[r²SCAN] monoclinic Pd3Te4 (C2/m): mean distance from Te to its 4 nearest neighbours = 2.766 Å